formula & symmetry & method & remark & formation energy referenced to the F4̄3m phases of AlAs and BAs [meV atom⁻¹] \\
\hline
AlBAs2 & P-4m2 & PET-OMAD-S (machine-learned potential) & doubtful: the cell and its end members may not have kept one structure & 208.0 \\